Computed values

A nearest-neighbor P_N–Li_Ga pair in wurtzite GaN in #186 was studied in HSE06 hybrid DFT (remark: Li_Ga–P_N can rearrange into a lower defect), where its binding energy (positive if they attract) (Fermi level at mid-gap) equals 0.61 eV, its binding energy (positive if they attract) (Fermi level at the conduction band's bottom) equals 0.27 eV and its binding energy (positive if they attract) (between neutral defects) equals 1.67 eV.
A nearest-neighbor V_C–P_Si pair in β-SiC was studied in HSE06 hybrid DFT, where its binding energy (positive if they attract) (P_Si(+1) + v_C(+2) → P_Si–v_C(+3)) equals -0.93 eV, its binding energy (positive if they attract) (P_Si(+1) + v_C(+1) → P_Si–v_C(+2)) equals 0.14 eV, its binding energy (positive if they attract) (P_Si(+1) + v_C(0) → P_Si–v_C(+1)) equals 0.87 eV and its binding energy (positive if they attract) (P_Si(+1) + v_C(0) + e⁻ → P_Si–v_C(0)) equals 0.99 eV.
La on Hf's site next to Y on Hf's site in monoclinic HfO2 in P21/c was studied in HSE06 hybrid DFT (remark: the host may rearrange around La_Hf–Y_Hf(+1); a lower state of La_Hf–Y_Hf(+1) may be missing; the host may rearrange around La_Hf(+1)), where its binding energy (positive if they attract) (La_Hf(+1) + Y_Hf(0) → La_Hf–Y_Hf(+1)) equals 1.20 eV.
Within HSE06 hybrid DFT, a nearest-neighbor Si_Ge–Si_Ge pair in tetragonal GeO2 is found to have a binding energy (positive if they attract) (Fermi level at the valence band's top) of -0.03 eV, a binding energy (positive if they attract) (Fermi level at mid-gap) of -0.03 eV, a binding energy (positive if they attract) (Fermi level at the conduction band's bottom) of -0.03 eV and a binding energy (positive if they attract) (between neutral defects) of -0.03 eV.
Within HSE06 hybrid DFT, a nearest-neighbor N_i–C_i pair in diamond cubic Si is found to have a binding energy (positive if they attract) (C_i(0) + N_i(0) → C_i–N_i(0)) of 3.40 eV and a binding energy (positive if they attract) (C_i(0) + N_i(-1) → C_i–N_i(-1)) of 3.40 eV.
Within HSE06 hybrid DFT, a nearest-neighbor V_Sn–F_O pair in tetragonal rutile SnO2 (remark: the host may rearrange around F_O–v_Sn(+1); F_O–v_Sn can rearrange into a lower defect; v_Sn(0) can rearrange into a lower defect; the host may rearrange around v_Sn(0); v_Sn can rearrange into a lower defect) is found to have a binding energy (positive if they attract) (F_O(+1) + v_Sn(0) → F_O–v_Sn(+1)) of 1.48 eV.
Within HSE06 hybrid DFT, a nearest-neighbor V_Ga–In_Ga pair in zincblende GaAs (remark: In_Ga–v_Ga can rearrange into a lower defect; v_Ga can rearrange into a lower defect) is found to have a binding energy (positive if they attract) (Fermi level at the valence band's top) of 0.07 eV, a binding energy (positive if they attract) (Fermi level at mid-gap) of 0.13 eV, a binding energy (positive if they attract) (Fermi level at the conduction band's bottom) of 0.08 eV and a binding energy (positive if they attract) (between neutral defects) of 0.07 eV.
Within HSE06 hybrid DFT, a nearest-neighbor V_O–La_Zr pair in monoclinic ZrO2 in #14 is found to have a binding energy (positive if they attract) (La_Zr(0) + v_O(+2) → La_Zr–v_O(+2)) of 0.56 eV, a binding energy (positive if they attract) (La_Zr(-1) + v_O(+2) → La_Zr–v_O(+1)) of 1.05 eV, a binding energy (positive if they attract) (La_Zr(-1) + v_O(+1) → La_Zr–v_O(0)) of 0.77 eV, a binding energy (positive if they attract) (La_Zr(-1) + v_O(0) → La_Zr–v_O(-1)) of 0.28 eV and a binding energy (positive if they attract) (La_Zr(-1) + v_O(-1) → La_Zr–v_O(-2)) of 0.13 eV.
Na on Cu's site next to interstitial H in Cu2O in Pn-3m was studied in r2SCAN meta-GGA, where its binding energy (positive if they attract) (Na_Cu(0) + H_i(+1) → Na_Cu–H_i(+1)) equals 0.09 eV and its binding energy (positive if they attract) (Na_Cu(0) + H_i(0) → Na_Cu–H_i(0)) equals 0.15 eV.
A nearest-neighbor V_O–B_Mg pair in rocksalt MgO was studied in HSE06 hybrid DFT (remark: B_Mg–v_O can rearrange into a lower defect; some electrons of B_Mg(-2) may be the host's own), where its binding energy (positive if they attract) (Fermi level at the conduction band's bottom) equals 1.03 eV.
Within r2SCAN meta-GGA, a nearest-neighbor La_Zr–Al_Si pair in zircon (ZrSiO4) is found to have a binding energy (positive if they attract) (Al_Si(0) + La_Zr(-1) → Al_Si–La_Zr(-1)) of -0.04 eV and a binding energy (positive if they attract) (Al_Si(-1) + La_Zr(-1) → Al_Si–La_Zr(-2)) of -0.42 eV.
Within HSE06 hybrid DFT, a nearest-neighbor Sc_Hf–Al_Zr pair in Hf1 O4 Zr1 in #7 (ordered alloy structure) (remark: the host may rearrange around Al_Zr–Sc_Hf(0); Al_Zr–Sc_Hf can rearrange into a lower defect) is found to have a binding energy (positive if they attract) (Al_Zr(0) + Sc_Hf(0) → Al_Zr–Sc_Hf(0)) of 1.20 eV.
Within r2SCAN meta-GGA, a nearest-neighbor Sn_Si–Ge_Si pair in quartz (SiO2) in #154 is found to have a binding energy (positive if they attract) (Ge_Si(0) + Sn_Si(0) → Ge_Si–Sn_Si(0)) of -0.01 eV and a binding energy (positive if they attract) (Ge_Si(0) + Sn_Si(-1) → Ge_Si–Sn_Si(-1)) of 0.14 eV.
Within HSE06 hybrid DFT, Ge on Si's site next to interstitial H in β-Si3N4 in P63/m is found to have a binding energy (positive if they attract) (Fermi level at the valence band's top) of 0.06 eV, a binding energy (positive if they attract) (Fermi level at mid-gap) of 0.06 eV and a binding energy (positive if they attract) (between neutral defects) of 0.33 eV.
A nearest-neighbor H_i–V_Y pair in cubic Y2O3 in #206 was studied in HSE06 hybrid DFT (remark: the host may rearrange around v_Y–H_i(+2); the host may rearrange around v_Y(+2); a lower state of v_Y(+2) may be missing), where its binding energy (positive if they attract) (Fermi level at the host's own trapped hole's level) equals 0.40 eV.
Within PBE0, a nearest-neighbor H_i–Si_Hf pair in Hf1 O4 Si1 in #141 is found to have a binding energy (positive if they attract) (Si_Hf(+1) + H_i(+1) → Si_Hf–H_i(+2)) of 0.82 eV, a binding energy (positive if they attract) (Si_Hf(0) + H_i(+1) → Si_Hf–H_i(+1)) of 1.10 eV and a binding energy (positive if they attract) (Si_Hf(0) + H_i(-1) → Si_Hf–H_i(-1)) of 2.67 eV.
Al on Ga's site next to Al on Ga's site in β-Ga2O3 in C2/m was studied in HSE06 hybrid DFT, where its binding energy (positive if they attract) (Fermi level at the host's own trapped hole's level) equals 0.00 eV, its binding energy (positive if they attract) (Fermi level at mid-gap) equals 0.00 eV, its binding energy (positive if they attract) (Fermi level at the conduction band's bottom) equals 0.00 eV and its binding energy (positive if they attract) (between neutral defects) equals 0.00 eV.
A nearest-neighbor Zn_Ga–Si_Ga pair in Ga1 In1 O4 Zn1 in #10 (ordered alloy structure) was studied in HSE06 hybrid DFT, where its binding energy (positive if they attract) (Si_Ga(+1) + Zn_Ga(0) → Si_Ga–Zn_Ga(+1)) equals 0.25 eV and its binding energy (positive if they attract) (Si_Ga(+1) + Zn_Ga(-1) → Si_Ga–Zn_Ga(0)) equals 0.57 eV.
A nearest-neighbor H_i–Be_Ga pair in zincblende GaSb in #216 was studied in HSE06 hybrid DFT, where its binding energy (positive if they attract) (Be_Ga(-1) + H_i(+1) → Be_Ga–H_i(0)) equals 0.51 eV.
Within r2SCAN meta-GGA, a nearest-neighbor W_Mo–F_S pair in molybdenite (MoS2) in #194 is found to have a binding energy (positive if they attract) (F_S(+1) + W_Mo(0) → F_S–W_Mo(+1)) of -0.06 eV, a binding energy (positive if they attract) (F_S(0) + W_Mo(0) → F_S–W_Mo(0)) of -0.03 eV and a binding energy (positive if they attract) (F_S(-1) + W_Mo(0) → F_S–W_Mo(-1)) of -0.04 eV.
A nearest-neighbor Li_i–Li_Zn pair in zincite (ZnO) was studied in HSE06 hybrid DFT (remark: Li_Zn probably holds its hole too weakly here), where its binding energy (positive if they attract) (Li_Zn(-1) + Li_i(+1) → Li_Zn–Li_i(0)) equals 0.86 eV.
A nearest-neighbor S_N–C_B pair in c-BN was studied in r2SCAN meta-GGA (remark: C_B–S_N can rearrange into a lower defect), where its binding energy (positive if they attract) (C_B(+1) + S_N(+1) → C_B–S_N(+2)) equals -0.52 eV and its binding energy (positive if they attract) (C_B(0) + S_N(+1) → C_B–S_N(+1)) equals 0.66 eV.